Computed values

Crystal & Space group & Case & Functional & Remark & Result \\
\hline
GeSiN2O & Cc & (010) surface, 11.3 Å film & MS1 & - & surface ionisation energy 6.68 eV \\
GeSi₂C₃ & P3m1 & lattice parameters set to TiSi₂C₃ values & DFT-PBEsol & - & lowest zone-center optical phonon frequency (negative if imaginary) 112.4 cm⁻¹; mean high-frequency relative permittivity 7.559; n_avg (long-wavelength limit, mean over directions) 2.749; optical birefringence (extraordinary minus ordinary) 0.075 \\
Co2F5 & P-1 & - & r2SCAN+U & - & Curie temperature TC 116 K; mean-field transition temperature TMF 191 K; paramagnetic Curie temperature θp -204 K; magnon energy bandwidth 35 meV; spin-wave stiffness 285 meV Å²; micromagnetic exchange constant 1.4 pJ/m \\
interface between LaO₁.₀₉N₀.₂₇ and single-layer WS₂ & - & - & DFT-r2SCAN & a learned potential made the glass; this method failed its lab check & insulator mass density ρ 5.848 g/cm³; high-frequency dielectric constant of the insulator 4.735 \\
K2NiF4-type calcium orthogermanate & - & native O interstitial & r2SCAN with HSE06 band edges & further charges may be stable & photoluminescence linewidth at room temperature for recombination of a valence-band hole with the defect in charge state -2 0.67 eV \\
delafossite YCuO2 & R-3m & Dy on Y's site & r2SCAN with HSE06 band edges & 4f levels left out & (2-/0) CTL above the VBM 3.34 eV; (2-/0) CTL below the CBM 0.58 eV \\
LiMgScF₆ & P4₂nm & - & DFT-r2SCAN & - & volume per atom 11.3 A^3/atom \\
NaSrYBr₆ & P-31c & - & r2SCAN+rVV10 & - & volume per atom 33.4 A^3/atom \\
NZP-type rubidium zirconium phosphate & - & C-on-O substitution, 36f site at (0.05, 0.21, 0.2) & r2SCAN with HSE06 band edges & further charges may be stable & E_ZPL (hole capture, initial charge -1) 4.01 eV; structural relaxation energy after a defect of charge -1 captures a hole 1.25 eV; mean phonon energy Eph for capture of a hole by the -1 charge state 81 meV; classical NMP hole-capture barrier (initial charge state -1) 1.52 eV; vertical emission energy for radiative hole capture by the -1 state 2.76 eV; photoluminescence linewidth at room temperature for recombination of a valence-band hole with the defect in charge state -1 0.78 eV \\
SrPt₂Sb₂ & C2/m & - & DFT-r2SCAN & - & reflectance at a wavelength of 450 nm 40 %; reflectance at a wavelength of 550 nm 50 %; reflectance at a wavelength of 633 nm 52 %; reflectance at a wavelength of 650 nm 51 % \\
orthorhombic Y₄C₅ (010) on a cubic ZnS (110) substrate & - & - & r2SCAN+rVV10 with HSE06 band edges & this method failed a lab check: a barrier's change between two metals on one substrate & n-type Schottky barrier height 1.29 eV; p-type Schottky barrier height 2.12 eV \\
LaY₂Bi₃ & P-3m1 & - & r2SCAN+rVV10 & - & interband imaginary permittivity ε″ at 3 eV 13; interband imaginary permittivity ε″ at 5 eV 9.0 \\